First-principles data

Ca2RhPd3Sb4 [P-4m2]
functional: r2SCAN meta-GGA
colour CIELAB (L*): 74
colour CIELAB (a*): 10
colour CIELAB (b*): 14
colour CIELAB (C*): 17

Ni2CoSi [P4/mmm]
functional: r2SCAN meta-GGA
states at the Fermi level per eV per atom of its element (Ni 3d): 0.28
states at the Fermi level per eV per atom of its element (Co 3d): 0.58
states at the Fermi level per eV per atom of its element (Si 3p): 0.049

CuBSe2 [C2/m], (100) surface, ending in B over 2 Se
functional: r2SCAN meta-GGA
work function: 5.12 eV

ordered Hg0.25Mg0.75S [R3m]
functional: PET-MAD-S 1.6+D3(BJ) (machine-learned potential)
elastic constant C44: 16.14 GPa
Poisson's ratio (Hill average): 0.363
longitudinal speed of sound in a polycrystal: 4.801 km/s
transverse speed of sound in a polycrystal: 2.227 km/s
elastic Debye temperature: 261.9 K

Cs3F2Br [P-3m1], on the lattice of Cs3F2Cl
functional: DFT (PBEsol)
theoretical smallest direct gap: 4.409 eV

Ta2B on diamond(111)
functional: r2SCAN meta-GGA
interface energy: 3.35 J/m²

ordered Mg0.125Zn0.875O [Cm], (001)-oriented surface, terminated by Zn2O2 over Zn2O2 and MgZnO2, from the bulk band edges
functional: HSE06 hybrid DFT
surface electron affinity: 4.24 eV

Cs3AlTe3 [P2_1/c]
functional: r2SCAN+rVV10
energy above hull: 0.0 meV/atom
cohesive energy: 3.12 eV/atom
density: 4.33 g/cm³
formation energy with spin-orbit coupling: -1.172 eV/atom

Ca0.65Ba0.35MoO4 [I4_1/a], disordered solid solution
functional: HSE06 hybrid DFT
gaps to the conduction edge at other points (near k = (0.38, 0.36, 1)): 5.34 eV

Ba3Ga10GeO20 [C2/m], (100)-oriented surface, terminated by 2 O over Ba, from the bulk band edges
functional: r2SCAN meta-GGA
surface ionization energy: 5.76 eV

MgNi5As2 [Immm]
functional: the RPA on formation and cohesion (on r2SCAN's orbitals)
remark: from grey As
formation energy by the RPA: -0.25 eV per atom

CaRuCu [Imma]
functional: r2SCAN meta-GGA
elastic constant (C11): 253 GPa
elastic constant (C12): 75.9 GPa
elastic constant (C13): 83.4 GPa
elastic constant (C22): 129 GPa
elastic constant (C23): 86.3 GPa
elastic constant (C33): 151 GPa

CdZn3Al8S16 [R3m]
functional: HSE06 hybrid DFT
theoretical band gap: 3.44 eV

Be2GeSiP4 [I-4], electron carriers
functional: r2SCAN with spin–orbit coupling
remark: The undoped crystal's own electrons and holes change the coefficient by 10 μV/K or more up to 10¹⁸ per cm³ at 900 K, and the second set's often at heavier doping and lower temperature too. Those values hang on the gap, and on giving electrons and holes the same relaxation time. r2SCAN usually makes a gap too narrow. HSE06 gives these bands a gap of 1.55 eV
highest power factor over relaxation time (300 K): 6.8 ×10¹⁰ W/(m K² s)
highest power factor over relaxation time (600 K): 23 ×10¹⁰ W/(m K² s)
highest power factor over relaxation time (900 K): 46 ×10¹⁰ W/(m K² s)

BaS2 [C2/c], Cl at the S position, under the most favorable growth conditions for the defect
functional: r2SCAN+rVV10 with HSE06 band edges
formation energy with Fermi level in mid gap: 1.48 eV

NaPmPt4 [F-43m]
functional: r2SCAN meta-GGA
shear modulus: 69.5 GPa
Young's modulus: 182 GPa
Poisson ratio: 0.31
density: 14.3 g/cm³
hydrostatic bulk modulus: 158 GPa
universal anisotropy index: 0.21